[r²SCAN] intermetallic Zr3Pd12In in P4/mmm: orbital-resolved DOS at EF for Zr 4d (eV⁻¹ per Zr atom) = 0.22, orbital-resolved DOS at EF for Pd 4d (eV⁻¹ per Pd atom) = 0.042, orbital-resolved DOS at EF for In 5s (eV⁻¹ per In atom) = 0.040, orbital-resolved DOS at EF for In 5p (eV⁻¹ per In atom) = 0.26
[r2SCAN+rVV10] Na3TaSe3S in R3m: volume per atom = 42.9 Å3/atom